With r²SCAN, we obtain for Ta4Ru (I4/m) a calculated energy gap of 0.00 eV.
Calculations on Ba2Zn2SnSi (P-6m2) with r²SCAN yield a calculated energy gap of 0.00 eV.
Calculations on CrCu2F6 (Pnnm, no. 58) with HSE yield a calculated energy gap of 0.38 eV.
With r²SCAN, we obtain for CsHf3SnBi4 (P6/mmm) a calculated energy gap of 0.00 eV.
With HSE, we obtain for Cd2HfCN4 (P-3m1, no. 164) a calculated energy gap of 1.34 eV.
With HSE, we obtain for ordered AlSb0.125As0.875 (F-43m, no. 216) a calculated energy gap of 1.65 eV.
Calculations on Pb3Sn3SeSTe4 (Pm, no. 6) (1 + 1 superlattice) with HSE yield a calculated energy gap of 0.36 eV.
Calculations on Pm2O5C (Cmcm, no. 63) with HSE (remark: 4f levels left out) yield a calculated energy gap of 5.63 eV.
Calculations on ordered K1.5Na0.5Sn2O3 (R3, no. 146) with HSE yield a calculated energy gap of 1.79 eV.
Calculations on GaBN2 (P-6m2, no. 187) with GW (G0W0@HSE06) yield a calculated energy gap of 2.99 eV.
With GW (G0W0@r2SCAN), we obtain for CuLaSO (R3m, no. 160) a calculated energy gap of 3.26 eV. In experiments on CuLaSO (tetragonal, P4/nmm), the band gap is 3.14 eV (direct).
Calculations on PuCu2Sr2S5 (C2/m, no. 12) with HSE yield a calculated energy gap of 0.65 eV.
With r2SCAN+D4, we obtain for AgC6O2N2H5S (P2_1/c, no. 14) a calculated energy gap of 2.58 eV.
Calculations on WPdBaO6 (P312, no. 149) with r²SCAN yield a calculated energy gap of 1.84 eV.
With HSEsol, we obtain for AlTiZnGa (Pmmm) a calculated energy gap of 0.00 eV.
Calculations on Sn2MgI6 (C2/m, no. 12) (on the lattice of MgGe2I6) with r2SCAN+rVV10 yield a calculated energy gap of 2.04 eV.